Task: estimate the r2SCAN result for a neutral missing oxygen atom (VO) in strontium dinitrate (Pa-3) (O-rich).
Answer: formation energy without structural relaxation 1.60 eV and ΔM_net 0.0 Bohr magnetons

Q: What does HSE06 give for CdZnSn2As4 (I-4)?
A: The formation energy per atom is -0.23 eV per atom.

Task: estimate the r2SCAN result for MnCoNiSi (F-43m).
Answer: λ_dip (reflectance) 430 nm and reflectivity at the dip 32 %

Q: What does r2SCAN with HSE06 band edges give for a missing scandium atom (VSc) in scandium carbodiimide (R-3c)?
A: The (-2/-3) level relative to the valence band maximum is 1.99 eV and the (-2/-3) level's depth below the conduction band minimum is 2.67 eV.

Task: estimate the r2SCAN result for chalcopyrite MgSnAs2.
Answer: G 25 GPa and elastic modulus 65 GPa

Task: estimate the r2SCAN result for Ca2Rh2In (Immm).
Answer: formation energy per atom -0.57 eV per atom

Task: estimate the r2SCAN result for PuVO5 (C2/c).
Answer: E_hull 44 meV atom⁻¹, cohesive energy per atom 5.89 eV per atom, ρ 5.59 g/cc and DFT+SOC formation energy -2.782 eV per atom

Q: What does r2SCAN give for a neutral missing thallium atom (VTl) in TlHSnF6 (P1) (36-atom supercell)?
A: The total spin magnetic moment of the cell is 1 Bohr magnetons and the maximum atom-resolved spin moment is 0.461 Bohr magnetons.